Formula; Space group; Theory; Result
orthorhombic Y3RuIr2In2Sn; Amm2; DFT-r2SCAN; "interband part of Im ε(ω) at a photon energy of 3 eV 13; interband part of Im ε(ω) at a photon energy of 5 eV 8.3"
tetragonal CsCu2Se2; I4/mmm; DFT-r2SCAN; "interband part of Im ε(ω) at a photon energy of 3 eV 0.41; interband part of Im ε(ω) at a photon energy of 5 eV 6.9"
tetragonal BaScCo4P4; P4/mmm; DFT-r2SCAN; "interband part of Im ε(ω) at a photon energy of 3 eV 9.3; interband part of Im ε(ω) at a photon energy of 5 eV 8.6"
orthorhombic ordered RhSn0.5Ge0.5; Pmmn; DFT-r2SCAN; "interband part of Im ε(ω) at a photon energy of 0.5 eV 11; interband part of Im ε(ω) at a photon energy of 0.75 eV 11; interband part of Im ε(ω) at a photon energy of 1 eV 22; interband part of Im ε(ω) at a photon energy of 1.25 eV 28; interband part of Im ε(ω) at a photon energy of 1.5 eV 22; interband part of Im ε(ω) at a photon energy of 2 eV 16"
trigonal MgGa2Ge2; P-3m1; DFT-r2SCAN; "interband part of Im ε(ω) at a photon energy of 0.5 eV 19; interband part of Im ε(ω) at a photon energy of 0.75 eV 15; interband part of Im ε(ω) at a photon energy of 1 eV 14; interband part of Im ε(ω) at a photon energy of 1.25 eV 17; interband part of Im ε(ω) at a photon energy of 1.5 eV 17; interband part of Im ε(ω) at a photon energy of 2 eV 26"
Y2PdSi3; Fmmm; DFT-r2SCAN; "interband part of Im ε(ω) at a photon energy of 3 eV 15; interband part of Im ε(ω) at a photon energy of 5 eV 7.8"
Li2Pt3B; P4332; DFT-r2SCAN; "interband part of Im ε(ω) at a photon energy of 0.5 eV 103; interband part of Im ε(ω) at a photon energy of 0.75 eV 59; interband part of Im ε(ω) at a photon energy of 1 eV 46; interband part of Im ε(ω) at a photon energy of 1.25 eV 31; interband part of Im ε(ω) at a photon energy of 1.5 eV 29; interband part of Im ε(ω) at a photon energy of 2 eV 18"
monoclinic CaPtSn2; P2_1/m; DFT-r2SCAN; "interband part of Im ε(ω) at a photon energy of 0.5 eV 37; interband part of Im ε(ω) at a photon energy of 0.75 eV 31; interband part of Im ε(ω) at a photon energy of 1 eV 23; interband part of Im ε(ω) at a photon energy of 1.25 eV 17; interband part of Im ε(ω) at a photon energy of 1.5 eV 15; interband part of Im ε(ω) at a photon energy of 2 eV 13"
TaRu3; Pnma; DFT-r2SCAN; "interband part of Im ε(ω) at a photon energy of 3 eV 28; interband part of Im ε(ω) at a photon energy of 5 eV 13"
monoclinic Ba3Ag4Sn2; C2/m; DFT-r2SCAN; "interband part of Im ε(ω) at a photon energy of 0.5 eV 67; interband part of Im ε(ω) at a photon energy of 0.75 eV 35; interband part of Im ε(ω) at a photon energy of 1 eV 19; interband part of Im ε(ω) at a photon energy of 1.25 eV 15; interband part of Im ε(ω) at a photon energy of 1.5 eV 24; interband part of Im ε(ω) at a photon energy of 2 eV 11"
tetragonal Ba2V2O5; P4/mmm; r2SCAN+U; "interband part of Im ε(ω) at a photon energy of 3 eV 2.7; interband part of Im ε(ω) at a photon energy of 5 eV 2.3"
Pt2AuIn; Pmmm; DFT-r2SCAN; "interband part of Im ε(ω) at a photon energy of 0.5 eV 32; interband part of Im ε(ω) at a photon energy of 0.75 eV 33; interband part of Im ε(ω) at a photon energy of 1 eV 23; interband part of Im ε(ω) at a photon energy of 1.25 eV 22; interband part of Im ε(ω) at a photon energy of 1.5 eV 20; interband part of Im ε(ω) at a photon energy of 2 eV 15"
tetragonal Ti2CuZn5; I4/mmm; DFT-r2SCAN; "interband part of Im ε(ω) at a photon energy of 3 eV 16; interband part of Im ε(ω) at a photon energy of 5 eV 12"
tetragonal Ir3Zn; I4/mmm; DFT-r2SCAN; "interband part of Im ε(ω) at a photon energy of 3 eV 23; interband part of Im ε(ω) at a photon energy of 5 eV 6.2"
orthorhombic RhRuO4; Cmmm; DFT-r2SCAN; "interband part of Im ε(ω) at a photon energy of 0.5 eV 34; interband part of Im ε(ω) at a photon energy of 0.75 eV 32; interband part of Im ε(ω) at a photon energy of 1 eV 23; interband part of Im ε(ω) at a photon energy of 1.25 eV 17; interband part of Im ε(ω) at a photon energy of 1.5 eV 14; interband part of Im ε(ω) at a photon energy of 2 eV 6.1"
tetragonal ZrIr4Zn2Sn; P4/mmm; DFT-r2SCAN; "interband part of Im ε(ω) at a photon energy of 0.5 eV 42; interband part of Im ε(ω) at a photon energy of 0.75 eV 46; interband part of Im ε(ω) at a photon energy of 1 eV 41; interband part of Im ε(ω) at a photon energy of 1.25 eV 25; interband part of Im ε(ω) at a photon energy of 1.5 eV 22; interband part of Im ε(ω) at a photon energy of 2 eV 20"